First-principles data

Compound & Space group & Case & Functional & Result & experimental value \\
\hline
B82 Ni$_2$In & - & - & r²SCAN & calculated band gap 0.0 eV & - \\
4H-SiC & P63mc & +1% uniaxial strain along [0001] & GGA-PBE & static dielectric constant 11 & unstrained SiC (4H, P63mc): static permittivity 9.7 (300 K) \\